Computed values

According to r²SCAN, FeGe2As (R3m, rhombohedral) has a total magnetic moment of 0.00 μB/formula unit.